{"compound": "2e15 cm-3 doped 3C-GaN of thickness 40 µm", "method": "PBEsol", "formation enthalpy from the binaries [meV atom⁻¹]": 6.5}
{"compound": "Ga2AsSb deformed to +0.5% strain", "method": "PBEsol", "formation enthalpy from the binaries [meV atom⁻¹]": 31.5}
{"compound": "Ga4AsSb3 at +1.8% strain", "method": "PBEsol", "formation enthalpy from the binaries [meV atom⁻¹]": 22.1}
{"compound": "wz-GaN (thickness t = 20 µm, doping N = 2.8 × 10¹⁶ cm⁻³)", "method": "PBEsol", "formation enthalpy from the binaries [meV atom⁻¹]": 0.0}